Calculated properties

Ag4Sn (C2/m) ((100) in-plane biaxial strain of +2.4%) was studied in GGA-PBEsol (remark: doubtful), where its strain energy equals 5.348 meV atom⁻¹.
Within rigid-ion Morse (force field), BaTi2O5 (Pnma) (+1.6% uniaxial strain along [010]) is found to have a strain energy of 1.428 meV atom⁻¹ and a σ_uniaxial (tensile > 0) of 2.031 GPa.
Within GGA-PBEsol, HgSe (P3221) (-1.5% uniaxial deformation along [1-100]) is found to have a strain energy of 0.555 meV atom⁻¹ and a σ_uniaxial (tensile > 0) of -0.474 GPa.
BaPbBO3Br (P3) (+2.4% biaxial strain in the (0001) plane) was studied in r2SCAN-L, where its strain energy equals 5.576 meV atom⁻¹ and its average of the two in-plane principal stresses (tension taken as positive) equals 1.889 GPa.
Within HSEsol, TaAs (I41md) (+1.8% shear strain between [110] and [001]) is found to have a strain energy of 1.407 meV atom⁻¹ and a shearing stress (τ) of 1.607 GPa.
MgTeMoO6 (P21212) ((001) in-plane biaxial strain of +1%) was studied in rev-vdW-DF2, where its strain energy equals 1.457 meV atom⁻¹ and its average of the two in-plane principal stresses (tension taken as positive) equals 2.022 GPa.
GaAlBiSb (Cc) (+3% shear strain between [001] and [010]) was studied in GGA-PBEsol, where its strain energy equals 2.322 meV atom⁻¹ and its shearing stress (τ) equals 0.837 GPa.
ordered PbS0.25Te0.75 (P4/mmm) (+2% [001] uniaxial strain, lateral dimensions fixed) was studied in GFN1-xTB (tight binding), where its strain energy equals 10.22 meV atom⁻¹ and its σ_uniaxial (tensile > 0) equals 5.500 GPa.